{"compound": "Zr₂Ni₂Al", "space_group": "P4/mbm", "method": "r2SCAN meta-GGA", "interband ε2 (0.5 eV)": 67, "interband ε2 (0.75 eV)": 40, "interband ε2 (1 eV)": 43, "interband ε2 (1.25 eV)": 38, "interband ε2 (1.5 eV)": 26, "interband ε2 (2 eV)": 22}
{"compound": "YPt₈Ag₃", "space_group": "R3m", "method": "r2SCAN meta-GGA", "interband ε2 (3 eV)": 11, "interband ε2 (5 eV)": 6.5}
{"compound": "PtAu₈", "space_group": "I4/mmm", "method": "r2SCAN meta-GGA", "interband ε2 (3 eV)": 8.4, "interband ε2 (5 eV)": 5.1}
{"compound": "Co", "space_group": "Fm-3m", "method": "r2SCAN meta-GGA", "interband ε2 (3 eV)": 17, "interband ε2 (5 eV)": 3.9}
{"compound": "LaPdZnSi₂", "space_group": "I4̄m2", "method": "r2SCAN meta-GGA", "interband ε2 (3 eV)": 16, "interband ε2 (5 eV)": 8.9}
{"compound": "Ba₂Pt₃AuIn₄", "space_group": "P4̄m2", "method": "r2SCAN meta-GGA", "interband ε2 (3 eV)": 7.2, "interband ε2 (5 eV)": 5.0}
{"compound": "CoPt3", "space_group": "Pmm2", "method": "r2SCAN meta-GGA", "interband ε2 (0.5 eV)": 128, "interband ε2 (0.75 eV)": 76, "interband ε2 (1 eV)": 55, "interband ε2 (1.25 eV)": 41, "interband ε2 (1.5 eV)": 34, "interband ε2 (2 eV)": 24}
{"compound": "Ba2CuAu3As4", "space_group": "P-4m2", "method": "r2SCAN meta-GGA", "interband ε2 (0.5 eV)": 43, "interband ε2 (0.75 eV)": 26, "interband ε2 (1 eV)": 22, "interband ε2 (1.25 eV)": 12, "interband ε2 (1.5 eV)": 8.2, "interband ε2 (2 eV)": 12}
{"compound": "CaFe₄P₁₂", "space_group": "Im3̄", "method": "r2SCAN meta-GGA", "interband ε2 (0.5 eV)": 28, "interband ε2 (0.75 eV)": 14, "interband ε2 (1 eV)": 5.7, "interband ε2 (1.25 eV)": 3.2, "interband ε2 (1.5 eV)": 5.6, "interband ε2 (2 eV)": 4.8}
{"compound": "Ag₅Se₂F₂", "space_group": "C2/m", "method": "r2SCAN meta-GGA", "interband ε2 (3 eV)": 4.1, "interband ε2 (5 eV)": 4.9}
{"compound": "Zr₃Tc₂Al", "space_group": "P4/mmm", "method": "r2SCAN meta-GGA", "interband ε2 (0.5 eV)": 26, "interband ε2 (0.75 eV)": 24, "interband ε2 (1 eV)": 18, "interband ε2 (1.25 eV)": 18, "interband ε2 (1.5 eV)": 20, "interband ε2 (2 eV)": 27}
{"compound": "CuHfZrS4", "space_group": "Imma", "method": "r2SCAN meta-GGA", "interband ε2 (3 eV)": 5.3, "interband ε2 (5 eV)": 6.1}
{"compound": "Mg₅Rh₆Ge", "space_group": "Immm", "method": "r2SCAN meta-GGA", "interband ε2 (0.5 eV)": 61, "interband ε2 (0.75 eV)": 34, "interband ε2 (1 eV)": 20, "interband ε2 (1.25 eV)": 13, "interband ε2 (1.5 eV)": 13, "interband ε2 (2 eV)": 15}
{"compound": "LaNb2Os2", "space_group": "I4/mmm", "method": "r2SCAN meta-GGA", "interband ε2 (3 eV)": 19, "interband ε2 (5 eV)": 15}
{"compound": "HfTiSn", "space_group": "P6₃/mmc", "method": "r2SCAN meta-GGA", "interband ε2 (0.5 eV)": 88, "interband ε2 (0.75 eV)": 58, "interband ε2 (1 eV)": 40, "interband ε2 (1.25 eV)": 32, "interband ε2 (1.5 eV)": 27, "interband ε2 (2 eV)": 16}
{"compound": "Ba₂CaAg₃Sb₄", "space_group": "P4̄m2", "method": "r2SCAN+rVV10", "interband ε2 (3 eV)": 14, "interband ε2 (5 eV)": 6.1}